First-principles data

compound & symmetry & method & result \\
\hline
hexagonal TiTaN$_{2}$ & P6$_{3}$/mmc & r2SCAN & theoretical density 10.59 g/cm³; crystal binding energy relative to isolated atoms 7.14 eV/atom; density of states at the Fermi level 0.465 per eV per atom \\
Sr2Pd3AsP2 & Immm & r2SCAN & P–P nearest-neighbor distance 2.26 angstrom; first-neighbor distance r(Pd–P) 2.41 angstrom; first-neighbor distance r(Pd–As) 2.51 angstrom; first-neighbor distance r(Sr–Pd) 3.11 angstrom; first-neighbor distance r(Sr–As) 3.22 angstrom \\
LiZr3Pd2N & Fd-3m & r2SCAN & mean specific surface energy of the Wulff polyhedron 1.49 J m-2; percentage area of the main crystallographic form in the equilibrium habit 72 %; Wulff shape flatness 1; Wulff shape elongation 1; sphericity of the Wulff shape 0.92; 5 nm particle formation energy -0.751 eV/atom \\
Be3(PO4)2·2H2O & C2/c & r2SCAN & ∂E$_{g}$/∂p 109 meV/GPa; theoretical change in band gap per unit volumetric strain -5.43 eV; theoretical direct band gap deformation potential ∂E$_{g}$,dir/∂ln V -5.43 eV; bulk modulus B 49.8 GPa \\